## interface of SrZrO3 with KTaO3 grown on CaZrO3(001)
a dielectric-dependent hybrid + spin-orbit coupling results
valence-band offset (SrZrO3 minus KTaO3): -0.320 eV
theoretical energy gap of SrZrO3: 5.867 eV
theoretical energy gap of KTaO3: 3.732 eV

## LaAlO3/LaGaO3 on LaAlO3(001)
a dielectric-dependent hybrid + spin-orbit coupling results
valence-band offset (LaAlO3 minus LaGaO3): -0.139 eV
theoretical energy gap of LaAlO3: 5.680 eV
theoretical energy gap of LaGaO3: 5.348 eV

## interface of InAsP (P fraction 0.3125) with CdSSe (Se fraction 0.3125) grown on InP(110)
HSE06 + spin-orbit coupling results
valence-band offset (InAs0.6875P0.3125 minus CdS0.6875Se0.3125): 1.118 eV
theoretical energy gap of InAs0.6875P0.3125: 0.660 eV
theoretical energy gap of CdS0.6875Se0.3125: 1.799 eV

## In0.375Al0.5Ga0.125As0.1875P0.8125/In0.25Al0.5625Ga0.1875As0.75P0.25 on GaAs(001)
HSE06 + spin-orbit coupling results
valence-band offset (In0.375Al0.5Ga0.125As0.1875P0.8125 minus In0.25Al0.5625Ga0.1875As0.75P0.25): -0.302 eV
theoretical energy gap of In0.375Al0.5Ga0.125As0.1875P0.8125: 2.095 eV
theoretical energy gap of In0.25Al0.5625Ga0.1875As0.75P0.25: 1.891 eV

## interface of Ge with AlAs0.5P0.4375Sb0.0625 grown on GaAs(110)
HSE06 + spin-orbit coupling results
valence-band offset (Ge minus AlAs0.5P0.4375Sb0.0625): 1.247 eV
theoretical energy gap of Ge: 0.711 eV
theoretical energy gap of AlAs0.5P0.4375Sb0.0625: 1.824 eV

## interface of La0.5Bi0.5ScO3 with SrTiO3 grown on AgTaO3(001)
a dielectric-dependent hybrid + spin-orbit coupling results
valence-band offset (La0.5Bi0.5ScO3 minus SrTiO3): 0.690 eV
theoretical energy gap of La0.5Bi0.5ScO3: 3.762 eV
theoretical energy gap of SrTiO3: 3.437 eV

## PbTiO3/CaSnO3 on BaHf0.25Ti0.75O3(001)
a dielectric-dependent hybrid + spin-orbit coupling results
valence-band offset (PbTiO3 minus CaSnO3): 1.88 eV
theoretical energy gap of PbTiO3: 2.30 eV
theoretical energy gap of CaSnO3: 4.60 eV

## interface of Ge with In0.0625Al0.1875Ga0.75As0.75P0.25 grown on Ge(110)
HSE06 + spin-orbit coupling results
valence-band offset (Ge minus In0.0625Al0.1875Ga0.75As0.75P0.25): 0.803 eV
theoretical energy gap of Ge: 0.716 eV
theoretical energy gap of In0.0625Al0.1875Ga0.75As0.75P0.25: 1.681 eV

## interface of GaAsP (P fraction 0.5) with Zn0.75Mg0.25S0.625Se0.375 grown on GaAs0.5P0.5(110)
HSE06 + spin-orbit coupling results
valence-band offset (GaAs0.5P0.5 minus Zn0.75Mg0.25S0.625Se0.375): 1.29 eV
theoretical energy gap of GaAs0.5P0.5: 2.01 eV
theoretical energy gap of Zn0.75Mg0.25S0.625Se0.375: 3.05 eV

## interface of LaGaO3 with CaHf0.25Sn0.75O3 grown on LaAl0.75Y0.25O3(001)
a dielectric-dependent hybrid + spin-orbit coupling results
valence-band offset (LaGaO3 minus CaHf0.25Sn0.75O3): 0.651 eV
theoretical energy gap of LaGaO3: 5.78 eV
theoretical energy gap of CaHf0.25Sn0.75O3: 5.88 eV

## interface of β-Al0.5In0.5GaO3 with β-(In0.25Ga0.75)2O3 grown on β-Al0.5In0.5GaO3(001)
a dielectric-dependent hybrid + spin-orbit coupling results
remark: this method failed a lab check: barrier for holes
valence-band offset (β-Al0.5In0.5GaO3 minus β-(In0.25Ga0.75)2O3): 0.132 eV

## Sr0.5Ca0.5Zr0.75Ge0.25O3/BaTiO3 on Sr0.5Ca0.5Zr0.75Ge0.25O3(001)
a dielectric-dependent hybrid + spin-orbit coupling results
valence-band offset (Sr0.5Ca0.5Zr0.75Ge0.25O3 minus BaTiO3): -0.654 eV
theoretical energy gap of Sr0.5Ca0.5Zr0.75Ge0.25O3: 6.143 eV
theoretical energy gap of BaTiO3: 3.198 eV